Computed values

r2SCAN meta-GGA gives orthorhombic NiHfP (Pnma) a unit cell volume (Z = 4) of 164.3 Å³.

PET-OMat-S (machine-learned potential) gives monoclinic NiCu2GeO5 (C2/m) a unit cell volume (Z = 4) of 436.4 Å³.

r2SCAN meta-GGA gives monoclinic K3TeSeSBr (Pm) a unit cell volume (Z = 1) of 241.4 Å³.

DFT (PBEsol) predicts that orthorhombic Sn2Cu3Ni3 (Pmm2) has a unit cell volume of 104.3 Å³, a number of atoms in the cell of 8 and a volume per atom of 13.04 Å³.

r2SCAN+rVV10 predicts that tetragonal AlInMgTe4 (I-4) has a unit cell volume (14 atoms) of 476.0 Å³ and a volume per atom of 34.00 Å³.

HSE06+D3 gives trigonal Li2TeI6 (P-31m) a unit cell volume of 325.0 Å³, a number of atoms in the cell of 9 and a volume per atom of 36.11 Å³.

r2SCAN meta-GGA gives hexagonal titanium monocarbide (TiC) (P63mc) a unit cell volume of 95.18 Å³ and a number of atoms in the cell of 8.

r2SCAN+rVV10 predicts that orthorhombic Pb4SeBr6 (Imm2) has a unit cell volume of 673.4 Å³ and a number of atoms in the cell of 22.

DFT (PBE) gives tetragonal SnZrMg2O6 (P4/mmm) a unit cell volume of 133.6 Å³ and a number of atoms in the cell of 10.

r2SCAN meta-GGA gives tetragonal Ti4O3N2 (P4/nmm) a unit cell volume of 710.6 Å³ and a number of formula units Z of 8.

DFT (PBE) predicts that tetragonal NbTiSr2O6 (P4/mmm) has a unit cell volume of 128.4 Å³ and a number of formula units Z of 1.

SevenNet-l3i5 (machine-learned potential) gives Cs4MoWO4S4 (C2) a unit cell volume (28 atoms) of 912.5 Å³.